Computed values

DFT-r2SCAN gives alpha-In(IO$_3$)$_3$ a computed least direct gap of 4.09 eV and a computed band gap with spin-orbit coupling of 4.01 eV. DFT-HSE06 predicts that tetragonal In$_2$GeSe in I$\bar{4}$2d, no. 122 has a computed least direct gap of 0.42 eV. DFT-HSE06 gives RbKCdH4 in Cmcm a computed least direct gap of 4.20 eV and a computed band gap with spin-orbit coupling of 4.01 eV. DFT-HSE06 gives trigonal InSbSiO$_6$ in P312, no. 149 a computed least direct gap of 4.46 eV, a computed band gap with spin-orbit coupling of 4.28 eV, a density of 6.19 g/cm³ and an energy above competing phases of 85 meV/atom. DFT-HSE06 gives cubic Sr$_2$TiGeO$_6$ in Fm$\bar{3}$m, no. 225 a computed least direct gap of 4.40 eV and a computed band gap with spin-orbit coupling of 4.38 eV. DFT-HSE06 predicts that tetragonal MgBeH$_4$ in I4$_1$/amd, no. 141 has a computed least direct gap of 5.76 eV and a computed band gap with spin-orbit coupling of 5.07 eV. DFT-HSE06 gives rhombohedral CaCd$_3$(CO$_3$)$_4$ in R32, no. 155 a computed least direct gap of 5.71 eV and a computed band gap with spin-orbit coupling of 5.06 eV. DFT-HSE06 predicts that RbNaZn2P2 in P-3m1 has a computed least direct gap of 1.62 eV and a computed band gap with spin-orbit coupling of 1.60 eV. DFT-HSE06 gives rhombohedral NaRuO$_3$ in R$\bar{3}$c, no. 167 a computed least direct gap of 1.80 eV. DFT-HSE06 gives triclinic Cu$_4$O(AsO$_4$)$_2$ a computed least direct gap of 3.78 eV. DFT-HSE06 predicts that monoclinic C$_{17}$H$_{16}$ClNO in P2$_1$, no. 4 has a computed least direct gap of 4.10 eV and a computed band gap with spin-orbit coupling of 3.94 eV. DFT-HSE06 gives cubic PuP$_2$H$_8$Cl$_6$ in Fm$\bar{3}$m, no. 225 a computed least direct gap of 3.22 eV. DFT-HSE06 gives triclinic C$_{22}$H$_{18}$Ag$_4$N$_4$O$_8$ in P$\bar{1}$, no. 2 a computed least direct gap of 3.11 eV and a computed band gap with spin-orbit coupling of 3.04 eV. DFT-HSE06 predicts that monoclinic Rb$_2$HgAuCl$_6$ in C2/m, no. 12 has a computed least direct gap of 1.49 eV. HSE06+D3 predicts that orthorhombic Na$_2$PtSe$_2$ in Cmc2$_1$, no. 36 has a computed least direct gap of 2.47 eV, a computed band gap with spin-orbit coupling of 1.84 eV, a density of 6.38 g/cm³ and an energy above competing phases of -47 meV/atom. Experimentally, K2Ag2GeSe4 (orthorhombic) has a band gap of 2.0 eV. DFT-HSE06 gives K2Ag2GeSe4 in Fddd a computed least direct gap of 2.10 eV and a computed band gap with spin-orbit coupling of 2.03 eV. DFT-HSE06 predicts that orthorhombic LiPdGeO$_4$ in Imma, no. 74 has a computed least direct gap of 2.23 eV. r2SCAN+rVV10 predicts that monoclinic Cs$_3$Er$_2$YS$_6$ in C2/m, no. 12 (remark: 4f levels left out) has a computed least direct gap of 2.76 eV. DFT-HSE06 gives triclinic C$_{22}$H$_{24}$N$_4$O$_4$Zn in P$\bar{1}$, no. 2 a computed least direct gap of 2.45 eV and a computed band gap with spin-orbit coupling of 2.45 eV. DFT-r2SCAN predicts that Li3HF2 in P3m1 has a computed least direct gap of 6.30 eV. DFT-HSE06 predicts that IrPS in P213 has a computed least direct gap of 3.18 eV, a computed band gap with spin-orbit coupling of 2.65 eV and a computed least direct gap with spin-orbit coupling of 3.10 eV. DFT-HSE06 gives monoclinic Ba$_3$Ga$_2$Bi$_4$ in C2/c, no. 15 a computed least direct gap of 0.42 eV and a computed band gap with spin-orbit coupling of 0.00 eV. DFT-HSE06 gives rhombohedral InGeTe$_3$ in R$\bar{3}$, no. 148 a computed least direct gap of 1.04 eV. DFT-HSE06 predicts that trigonal ThCuAsSe in P$\bar{3}$m1, no. 164 has a computed least direct gap of 1.90 eV and a computed band gap with spin-orbit coupling of 1.28 eV.